First-principles data

crystal; functional; energy cost of Cl2 loss [eV per molecule]; first-step weight loss due to Cl2 release [%]
sanguite (CuKCl3); r²SCAN+rVV10; 2.45; 8.5